crystal & space group & functional & E$_{form}$ [eV atom⁻¹] & measured \\
\hline
Ag1 N2 Nb1 & R$\bar{3}$m & r²SCAN+rVV10 & -0.5 & - \\
NbAl5 & Cm & GGA-PBEsol & -0.2 & - \\
Ac2 Cs5 F12 & C2/m & r2SCAN meta-GGA & -3.4 & - \\
Rb2CrO4 & Pnma & r2SCAN meta-GGA & -2.1 & formation enthalpy -1411 kJ/mol (orthorhombic, 298 K) \\
Br2 Cd3 O6 Te2 & C2/m & r²SCAN+rVV10 & -1.2 & - \\
La1 Pd5 Si3 & Cmcm & r2SCAN meta-GGA & -0.8 & - \\
Sc2 Tc1 & I4/mmm & r2SCAN meta-GGA & -0.2 & - \\
Cr1 Pd5 Zn2 & Pbam & r2SCAN meta-GGA & -0.3 & - \\